Formula & Symmetry & Method & Result \\
\hline
In2GaAlAs4 & P3m1 & GFN1-xTB (tight binding) & volume of the conventional unit cell (8 atoms) 196.8 Å³ \\
rhombohedral TiVS$_{3}$ & R$\bar{3}$ & r²SCAN & unit cell volume (hexagonal axes) 531.3 Å³; number of formula units Z 6; volume per atom 17.71 Å³ \\